Computed values

## ZrTa3C4 (Pm-3m, No. 221)
DFT-PBE results
cell volume: 92.87 Å³
number of formula units Z: 1
volume per atom: 11.61 Å³

## Ir3Zn2Si (Cmmm)
DFT-r2SCAN results
cell volume (24 atoms): 317.5 Å³
volume per atom: 13.23 Å³

## Rb2Al2As2O (P-1, No. 2)
SevenNet-0+D3(BJ) (machine-learned potential) results
cell volume: 169.1 Å³
number of atoms in the cell: 7

## Sr2SiO4 (Fddd, No. 70)
rigid-ion Morse (force field) results
cell volume (Z = 8): 875.3 Å³
volume per atom: 15.63 Å³